First-principles data

formula  symmetry  theory  remark  result
non-crystalline W76Ni24  -  DFT-r2SCAN  a learned potential made the glass; some cells are partly ordered  volumetric mass density 17.1 g/cm3
CaNaOF  P4/mmm  DFT-r2SCAN  -  crystal density 3.04 g/cm3; atomization energy per atom 4.52 eV per atom